Simulation summary

1. BeZnSi₂N₄ in #82: DD-RSH-CAM with spin-orbit coupling calculated energy by which the lowest direct gap exceeds the band gap with the DD-RSH-CAM functional 0.18 eV
2. InScS₂ in #166: r²SCAN E_form -1.5 eV atom⁻¹
3. Nb5Ga4 in P63/mcm: r²SCAN maximum phonon frequency 303 cm⁻¹, DOS-weighted average phonon frequency ωav 182 cm⁻¹, Debye temperature from the mean phonon frequency 348 K, largest phonon band gap 0 cm⁻¹, E_ZPE 33.8 meV per atom, isochoric specific heat capacity (298 K) 0.282 kJ/(kg K)
4. CaRh6In5 in Cmmm: r²SCAN N(EF) 0.22 per eV per atom
5. BaBPO5 in P3221: r²SCAN (remark: signs depend on the cell's orientation) second-order NLO tensor element d11 0.01 pm/V
6. Nb₂AlC(0001) [P6₃/mmc] on InGaAs₂(100) [P4̄m2] [zincblende (110)]: r²SCAN+rVV10 (remark: this method failed a lab check: work of separation) work of separation 2.90 J m-2
7. C20H34N6NiO4 in P-1: r²SCAN+rVV10 me* (DOS) 8.9 m_e, Nc at room temperature 6.6e+20 cm⁻³, CB1–CB2 separation within the CBM spin channel 0.91 eV, energy of the opposite-spin conduction band minimum above the CBM 0.01 eV, hole DOS effective mass 10 m_e, NV (300 K) 8.1e+20 cm⁻³
8. Os₂ReLa₂B₅ in #5: r²SCAN small-sphere absorption in water over the 400–700 nm range 11 μm²/μm³, small-sphere absorption in water over the 700–1350 nm range 3.9 μm²/μm³
9. delafossite LaCuO2 in R-3m, Cu vacancy, in the growth that favours it most: r²SCAN with HSE06 band edges (remark: further charges may be stable) formation energy (charge 0, Fermi level at VBM) 2.02 eV, formation energy (charge -1, Fermi level at VBM) 2.73 eV
10. EuLi₂SiS₄ in #121, (110) face: r²SCAN surface energy 0.6 J m-2
11. AgZr2(PO4)3 in R-3c: r²SCAN mh (∥ ab) 6.9 m_e, mh* (∥ c) 2.8 m_e
12. Ga₂PtCoTe₆ in #162: r²SCAN+rVV10 crystallographic density Dx 7.65 g/cm3, formation energy ΔEcp relative to the most competing phases 164 meV per atom, cohesive energy Ec 3.42 eV atom⁻¹, N(EF) 0.11 per eV per atom
13. Am₂RaK₂O₇ in #139: r²SCAN Vzz(K) -1.08 ×10²¹ V/m², ηQ(K) 0.00, abs(CQ) for K 1.57 MHz, highest pure quadrupole resonance frequency of potassium 0.787 MHz, Vzz(Ra) -4.24 ×10²¹ V/m², ηQ(Ra) 0.00
14. NpScSr₂O₆ in #14: r²SCAN ΔE to next VB (same spin) 0.00 eV
15. GaPoBr in #14, Po self-interstitial: r²SCAN+rVV10 with HSE06 band edges (remark: further charges may be stable) ε(2+/0) − Ev 0.81 eV, Ec − ε(2+/0) 1.39 eV
16. C₇H₈O in #4: r²SCAN+rVV10 pressure derivative of the band gap -134 meV/GPa, calculated slope of Eg versus the natural logarithm of volume 1.42 eV, calculated logarithmic volume derivative of the minimum direct bandgap 1.26 eV, bulk modulus −V(∂P/∂V) 10.5 GPa
17. Pd₂Ge in #129: WC density of states within about 0.2 eV of the Fermi energy 0.193 states/eV per atom
18. perovskite FeMn₂SbO₆, at T = 300 K: r²SCAN+U upper cut-off frequency enclosing 50% of the integrated spectral thermal conductivity κ(ω) 66 cm⁻¹, upper cut-off frequency enclosing 90% of the integrated spectral thermal conductivity κ(ω) 252 cm⁻¹
19. SnIn₄Mg in #15: r²SCAN calculated band gap 0.0 eV
20. CuKS in #63: AM05 V/N 31 Å^3/atom
21. Zr₂YAs₃ in #71: r²SCAN bulk modulus K 110 GPa
22. MnBe₂F₆ in #15: r²SCAN+U me* (DOS) 0.41 m_e, Nc at room temperature 6.6e+18 cm⁻³, CB1–CB2 separation within the CBM spin channel 2.85 eV, energy of the opposite-spin conduction band minimum above the CBM 0.67 eV, mh* 6.8 m_e, hole DOS effective mass 7.6 m_e
23. AuCu₅Ge in #65: r²SCAN E_form 0.1 eV atom⁻¹
24. Nb₂Ti₃Sb in #164: r²SCAN crystallographic density Dx 6.85 g/cm3, cohesive energy Ec 5.01 eV atom⁻¹, N(EF) 0.499 per eV per atom